{"compound": "B2 AuCd", "space_group": "Pm-3m", "method": "rVV10", "unit cell volume [Å³]": 39.68, "number of formula units Z": 1}